Sr₂ScO₃Cl (No. 129), compare: mixture / PBEsol against the same mixture relaxed again / energy in PBEsol above the mixture of its competing phases -25 meV per atom